Simulation summary

r²SCAN gives monoclinic Ru3Pd3Al2Ga4 intermetallic (space group C2/m, no. 12) a volume of the unit cell of 332.0 Å³, a number of atoms in the cell of 24 and a volume per atom of 13.83 Å³.
BEEF-vdW predicts that orthorhombic YCuZn intermetallic (space group Cmcm, no. 63) has a conventional cell volume of 231.0 Å³ and a number of formula units Z of 4.